Simulation summary

With r²SCAN+U, we obtain for manganese ferrite in Imma a unit cell volume of 619.9 Å³ and a number of atoms in the cell of 56.
With CHGNet 0.3.0 (machine-learned potential), we obtain for Ti in R-3m a unit cell volume (hexagonal axes, 9 atoms) of 157.2 Å³.
Calculations on Ta5MoCN5 in P3m1 with GGA-PBEsol yield a unit cell volume (12 atoms) of 127.3 Å³.
With r2SCAN meta-GGA, we obtain for Sr3Pd3In8 in Immm a unit cell volume (Z = 2) of 705.0 Å³ and a volume per atom of 25.18 Å³.